Simulation summary

RhPd7 (space group Fm-3m)
functional: r2SCAN meta-GGA
volume of the unit cell (32 atoms): 476.5 Å³
volume per atom: 14.89 Å³

Ru3Ir (space group Pmmn)
functional: DFT (PBEsol)
unit cell volume: 107.8 Å³
number of atoms in the cell: 8

Ta2Ru (space group P4/mmm)
functional: PET-OMAD-S (machine-learned potential)
unit cell volume: 97.05 Å³
number of formula units Z: 2
volume per atom: 16.18 Å³

AlTa2W5 (space group Pm)
functional: r2SCAN meta-GGA
cell volume: 130.1 Å³
number of atoms in the cell: 8

WMo (space group P2_1/m)
functional: EAM (force field)
volume of the conventional unit cell (4 atoms): 63.38 Å³

RuCoNi2Si8 (space group R3m)
functional: GFN1-xTB (tight binding)
unit cell volume (hexagonal axes, Z = 3): 537.2 Å³

orthorhombic cesium molybdate
functional: r2SCAN meta-GGA
volume of the conventional unit cell (28 atoms): 649.6 Å³

o-zirconium(IV) nitride
functional: r2SCAN meta-GGA
unit cell volume (Z = 4): 348.0 Å³

Cs2TeSOF4 (space group Cm)
functional: DFT (PBEsol)
volume of the conventional unit cell: 402.5 Å³
number of atoms in the cell: 18

NaLi3Ru2O6 (space group C2/m)
functional: r2SCAN meta-GGA
volume of the unit cell (24 atoms): 226.3 Å³

AuSe2 (space group P2_1/m)
functional: HSE06 hybrid DFT
unit-cell volume: 299.6 Å³
number of formula units Z: 4
volume per atom: 24.97 Å³

WMoTe4 (space group Pmn21)
functional: r2SCAN+rVV10
unit cell volume: 314.4 Å³
number of formula units Z: 2
volume per atom: 26.20 Å³

Nb2CoNi3 (space group P6_3/mmc)
functional: SevenNet-l3i5 (machine-learned potential)
unit cell volume (12 atoms): 155.0 Å³

yttrium niobate (space group P2/c)
functional: DFT (PBE)
cell volume V (Z = 2): 150.3 Å³

MgWO4 (space group F-43m)
functional: HSE06 hybrid DFT
unit cell volume: 624.5 Å³
number of formula units Z: 4

Ti3Ag2Al4 (space group I4/mmm)
functional: r2SCAN meta-GGA
unit cell volume: 291.4 Å³
number of formula units Z: 2
volume per atom: 16.19 Å³

Na4HgTlSb (space group R3m)
functional: r2SCAN meta-GGA
unit-cell volume (hexagonal axes, Z = 3): 585.5 Å³

Cd2HgSeTe2 (space group Imm2)
functional: r2SCAN meta-GGA
unit-cell volume (12 atoms): 399.0 Å³

Si4C3Ge (space group P-4m2)
functional: DFT (PBEsol)
unit-cell volume (Z = 1): 98.69 Å³

Sc2MoB6 (space group P6/mmm)
functional: DFT (PBEsol)
unit cell volume (9 atoms): 82.28 Å³

Li5CuO3 (space group Cmme)
functional: r2SCAN meta-GGA
cell volume: 314.6 Å³
number of formula units Z: 4

Sc7N (space group R-3m)
functional: r2SCAN meta-GGA
volume of the unit cell (hexagonal axes, Z = 3): 522.2 Å³

K2LaReN4 (space group I-4)
functional: HSE06 hybrid DFT
unit cell volume (16 atoms): 328.3 Å³

InGaSb2 (space group P3m1)
functional: CHGNet 0.3.0 (machine-learned potential)
cell volume: 132.6 Å³
number of formula units Z: 1